At the r2SCAN+rVV10 level, hexagonal Bi<sub>2</sub>PbS<sub>4</sub> (P-6, #174) shows a cell volume V (63 atoms) of 1605 Å³ and a volume per atom of 25.47 Å³.